DFT results

Calculations on Ga2HfZrSe2 (P4mm, tetragonal) with r2SCAN+rVV10 yield a net magnetic moment of 0.00 μB/formula unit. Calculations on Ba3Pt (R-3) with r²SCAN yield a magnetic moment of 0.00 μB per formula unit. With r²SCAN, we obtain for NaGa3 (I-4m2, tetragonal) a net magnetic moment of 0.00 μB per formula unit. Calculations on TlAgTe (Pnma, orthorhombic) with r²SCAN yield a total magnetic moment of 0.00 μB/formula unit. With r²SCAN, we obtain for Li2YPd2 (P4/mmm, tetragonal) a net magnetic moment of 0.00 μB/formula unit. Calculations on Ba2Ni2O5 (I41/amd, tetragonal) with r²SCAN yield a magnetic moment per formula unit of 0.00 μB. Calculations on Cr3PdSi6 (C2/m, monoclinic) with GGA-PBE yield a net moment of 0.00 μB/formula unit. With r2SCAN+rVV10, we obtain for InAsTe2 (R-3m, rhombohedral) a total spin moment of 0.00 μB/formula unit. With r2SCAN+rVV10, we obtain for Li4ScMgBi3 (R3m) a magnetic moment of 0.00 μB per formula unit. Calculations on Sr2PbSnO6 (P21/c, monoclinic) with HSE yield a magnetic moment of 0.00 μB/formula unit. Calculations on K8Cu3Co2O10 (Cm) with PBE+U (remark: another spin order may be lower) yield a net magnetic moment of 4.99 μB per formula unit. Calculations on RbLaTi2O6 (Amm2) with GGA-PBEsol yield a magnetic moment of 0.00 μB per formula unit. With r²SCAN, we obtain for NiIr3 (Cmmm) a total spin moment of 2.2 μB per formula unit. Calculations on Ti2NbSi (I-4) with GGA-PBEsol yield a total spin moment of 0.00 μB/formula unit. Calculations on CuCd2GaTe4 (I-42m) with HSE yield a net moment per formula unit of 0.00 μB. Calculations on K4HfO4 (C2/c, monoclinic) with r²SCAN yield a total spin moment of 0.00 μB per formula unit. Calculations on Na3ErBr6 (P21/c, monoclinic) with r2SCAN+rVV10 (remark: 4f moments left out) yield a total magnetic moment of 0.00 μB/formula unit. With DFT-LDA, we obtain for Ca2LaRuO6 (P-1, triclinic) (remark: not the ground state) a net magnetic moment of 2.97 μB per formula unit. Calculations on NaAlCr4O8 (F-43m) with r2SCAN+U yield a magnetic moment of 0.00 μB/formula unit. Calculations on Ti3Mg2 (R-3m, rhombohedral) with LDA (VWN) (remark: another spin order may be lower) yield a magnetic moment of 1.65 μB/formula unit. With r2SCAN+rVV10, we obtain for NbCo2As3 (C2/m, monoclinic) a magnetic moment of 0.00 μB per formula unit. Calculations on BaFe2F7 (P21/c, monoclinic) with r2SCAN+U yield a magnetic moment of 1.0 μB per formula unit. Calculations on K3AsO4 (Pnma) with r²SCAN yield a total spin moment of 0.00 μB per formula unit. With GGA-PBEsol, we obtain for Sr2Ca (P-3m1, trigonal) a net magnetic moment of 0.00 μB per formula unit.